Computed values

PET-MAD-S 1.6 (machine-learned potential) run on Sr2ZrTiO6 [P4/mmm] finished: cell volume V (10 atoms) = 131.3 Å³, volume per atom = 13.13 Å³
DFT-r2SCAN run on MgSn2CdTe4 (magnesium tin cadmium telluride) [P2/m] finished: cell volume V = 238.8 Å³, number of atoms in the cell = 8, volume per atom = 29.85 Å³
TM run on rock-salt InP [Fm-3m] finished: cell volume V (8 atoms) = 162.1 Å³
MACE-MPA-0 (machine-learned potential) run on Zr-Ir compound ZrIr2 [Cmmm] finished: cell volume V = 199.0 Å³, number of atoms in the cell = 12
DFT-r2SCAN run on Mo6TlSe6S2 [R-3] finished: cell volume V (hexagonal axes, 45 atoms) = 978.3 Å³
DFT-r2SCAN run on Ga2SiO3 [P1] finished: cell volume V = 1132 Å³, number of atoms in the cell = 78
DFT-HSE06 run on Ga3AlPAs3 [P3m1] finished: cell volume V (8 atoms) = 178.3 Å³
DFT-r2SCAN run on CsZr2As3 (cesium zirconium arsenide) [R-3m] finished: cell volume V (hexagonal axes, 18 atoms) = 471.8 Å³
HSE06+D3 run on B2TeSe [P-3m1] finished: cell volume V = 142.2 Å³, number of formula units Z = 2
DFT-r2SCAN run on Ca2CuSnGeAs [P63mc] finished: cell volume V = 284.0 Å³, number of formula units Z = 2, volume per atom = 23.67 Å³
DFT-r2SCAN run on AlInF4 (aluminum indium fluoride) [C2/c] finished: cell volume V = 321.8 Å³, number of formula units Z = 4
DFT-r2SCAN run on Mg-Pd-Cu compound MgPd6Cu2 [P-3m1] finished: cell volume V (Z = 1) = 128.9 Å³, volume per atom = 14.32 Å³
mBEEF run on Ag2GaBSe4 [I-4] finished: cell volume V = 356.3 Å³, number of formula units Z = 2, volume per atom = 22.27 Å³
DFT-PBE run on Li2Co3NbO8 (lithium cobalt niobium oxide) [P63mc] finished: cell volume V = 268.8 Å³, number of formula units Z = 2
r2SCAN+rVV10 run on MoSeS (molybdenum sulfide selenide) [P3m1] finished: cell volume V (Z = 2) = 116.0 Å³, volume per atom = 19.34 Å³
r2SCAN+D3(BJ) run on TeSe3 [P4/mmm] finished: cell volume V = 97.61 Å³, number of atoms in the cell = 4
rVV10 run on Ge3S4Te2 [P-3m1] finished: cell volume V = 210.9 Å³, number of atoms in the cell = 9
PET-MAD-S 1.6 (machine-learned potential) run on antifluorite lithium oxide finished: cell volume V (12 atoms) = 95.61 Å³
DFT-r2SCAN run on zincblende cadmium sulfide finished: cell volume V = 203.1 Å³, number of formula units Z = 4, volume per atom = 25.38 Å³
DFT-r2SCAN run on RuB2-type osmium diboride finished: cell volume V (Z = 2) = 55.19 Å³
OFR2 run on Mn2OsN (manganese osmium nitride) [P-6m2] finished: cell volume V (Z = 1) = 39.68 Å³, volume per atom = 9.920 Å³
DFT-PBEsol run on Li2CaMgF6 (lithium calcium magnesium fluoride) [R3] finished: cell volume V (hexagonal axes, Z = 3) = 332.3 Å³
mBEEF run on Cs2PdH4 [P42/mnm] finished: cell volume V (Z = 2) = 362.2 Å³
r2SCAN+U run on CdMn3Ti2O8 (cadmium manganese titanium oxide) [Imm2] finished: cell volume V (28 atoms) = 337.1 Å³, volume per atom = 12.04 Å³